Calculated properties

Crystal	Space group	Case	Theory	Remark	Result
tetragonal LaCoAl4Si2	P4/mmm	-	r2SCAN	-	mean Bader basin volume (La) 21.3 Å³; mean Bader basin volume (Co) 31.5 Å³; mean Bader basin volume (Al) 8.4 Å³; mean Bader basin volume (Si) 26.2 Å³
tetragonal CdZnSe2	I-42d	Se_i center	r2SCAN+rVV10 with HSE06 band edges	-	transition level above valence band (+2/+1) 0.15 eV; transition level below conduction band (+2/+1) 1.75 eV; transition level above valence band (+1/0) 0.37 eV; transition level below conduction band (+1/0) 1.53 eV
rhombohedral Mg4Pd2PtAg	R-3m	-	r2SCAN	-	absorption of a small sphere in water (400 to 700 nm) 28 μm²/μm³; absorption of a small sphere in water (700 to 1350 nm) 1.8 μm²/μm³
monoclinic NbSb2(20-1)/tetragonal AgAlTe2(110) contact	-	-	r2SCAN+rVV10 with HSE06 band edges	this method failed a lab check: a barrier's change between two metals on one substrate	electron barrier 1.31 eV; hole barrier 0.65 eV